Simulation summary

With DFT-r2SCAN, we obtain for Ba4Mg (space group I4/mmm) an rms Fermi velocity ⟨v_F²⟩^(1/2) of 2.75 ×10⁵ m/s and a plasma frequency along the direction where it is highest of 1.99 eV.